crystal  space group  case  theory  remark  result
Pt3NiTe8  R-3m  -  HSE06+D3(BJ)  -  calculated E_gap 0.0 eV
K2SnF6·H2O  Fddd  -  DFT-r2SCAN  -  heat of formation -2.5 eV/atom
Ta3Se2  Aem2  selenium interstitial migration, ion charge: -2, path: the easiest  r²SCAN+rVV10 on a learned potential's paths  -  Em 1.82 eV
Mg2PdBi  P4/mmm  -  DFT-r2SCAN  -  N(EF) with SOC 0.38 per eV per atom
SrAgSeF  P4/nmm  holes  HSE06 with spin–orbit coupling  -  absolute Seebeck coefficient S(T = 900 K) at doping level N = 1e+18 cm⁻³ 704 uV/K; absolute Seebeck coefficient S(T = 900 K) at doping level N = 1e+19 cm⁻³ 506 uV/K; absolute Seebeck coefficient S(T = 900 K) at doping level N = 1e+20 cm⁻³ 312 uV/K; absolute Seebeck coefficient S(T = 900 K) at doping level N = 1e+21 cm⁻³ 139 uV/K
LaAlGa2O6  R-3  -  SevenNet-0 (machine-learned potential)  -  frequency of the lowest Γ-point optical mode (negative values denote imaginary frequencies) 103.9 1/cm
RbNd2CuS4  Cmcm  -  DFT-r2SCAN  -  rms displacement of Cu along the a axis at 298 K 0.134 Å; √⟨u_b²⟩ of Cu at 298 K 0.120 Å; Cu c-axis RMS displacement at 298 K 0.105 Å; rms displacement of S along the a axis at 298 K 0.090 Å; √⟨u_b²⟩ of S at 298 K 0.097 Å; S c-axis RMS displacement at 298 K 0.103 Å
ZrVS3Se  Pm  uniaxially strained by -0.75% along [010]  rVV10  -  a 5.886 Å; unit-cell edge length b 3.501 Å; c lattice constant 6.152 Å; volumetric mass density 4.157 g/cm³; average distance from each atom to its closest neighbor 2.468 Å; shortest V–neighbor distance in the first coordination shell 2.417 Å
Sr2NiPdO5  Cmc2_1  -  r²SCAN+U  -  distance to the convex hull 104 meV/atom; volumetric mass density 5.83 g/cm³
Hf2Ga2C  R-3m  -  DFT-r2SCAN  -  frequency of the lowest Γ-point optical mode (negative values denote imaginary frequencies) 76.30 1/cm
Mg14ZnFeO16  Pmmm  -  r²SCAN+U  -  shortest Mg–O bond length 2.06 Å; shortest Zn–O bond length 2.08 Å; shortest Fe–O bond length 2.10 Å
Zr8Zn  I4/mmm  -  DFT-r2SCAN  -  reflectance at a wavelength of 450 nm 54 %; reflectance at a wavelength of 550 nm 53 %; reflectance at a wavelength of 633 nm 62 %; reflectance at a wavelength of 650 nm 62 %
TiPd9Al2  P4/mmm  -  DFT-r2SCAN  -  average interband contribution to Im(ε) in the 800–2500 nm range 41
Sn6SbAs2Te3  C2/m  -  r²SCAN+rVV10  -  CIELAB lightness L* 88; a* 2; CIE 1976 b* coordinate -3; CIELAB chroma C* 4
Ta2C (ditantalum carbide)  P-31m  -  DFT-r2SCAN  -  average interband contribution to Im(ε) in the 800–2500 nm range 30
Ca2Ge7O16  P-4b2  calcium monovacancy  r²SCAN with HSE06 band edges  further charges may be stable  emission bandwidth at 300 K for electron capture by a center of charge -1 0.74 eV
FeV2S6  C2/m  -1% uniaxial strain along [010]  rev-vdW-DF2  -  density of states within about 0.2 eV of the Fermi energy 0.422 states/eV per atom; strain energy Es 0.875 meV/atom; uniaxial stress σ (positive in tension) -1.582 GPa
Rh2IrGa8  C2/m  -  DFT-r2SCAN  metallic, and in good metals electrons carry most of the heat  ratio of bulk modulus to shear modulus 2.63; P-wave velocity VP 4.62 km/s; speed of sound (transverse waves) 2.32 km/s; average elastic wave velocity vm 2.60 km/s; Debye temperature (ΘD) 309 K; minimum lattice thermal conductivity 0.82 W/(m K)
V2ZrS5Te  P3m1  -  rVV10  -  frequency of the lowest Γ-point optical mode (negative values denote imaginary frequencies) 17.49 1/cm
ordered Mg0.5Cd0.5O  Cm  positive charge carriers (holes)  r²SCAN with spin–orbit coupling  -  absolute Seebeck coefficient S(T = 300 K) at doping level N = 1e+18 cm⁻³ 689 uV/K; absolute Seebeck coefficient S(T = 300 K) at doping level N = 1e+19 cm⁻³ 491 uV/K; absolute Seebeck coefficient S(T = 300 K) at doping level N = 1e+20 cm⁻³ 294 uV/K; absolute Seebeck coefficient S(T = 300 K) at doping level N = 1e+21 cm⁻³ 106 uV/K
CaMgF4  C2/c  -  DFT-r2SCAN  -  elastic stiffness constant C46 -1.6 GPa
CoV3O8  Iba2  -  r²SCAN+U  -  me* 5.90 m0
LaPd4Sb  Cmmm  -  DFT-r2SCAN  -  Bader partial charge averaged over La sites 1.68 e; Bader partial charge averaged over Pd sites -0.46 e; Bader partial charge averaged over Sb sites 0.16 e
MgHgS2  P-4m2  -2% uniaxial strain along [100]  DFT-r2SCAN  -  strain energy Es 1.583 meV/atom; uniaxial stress σ (positive in tension) -1.027 GPa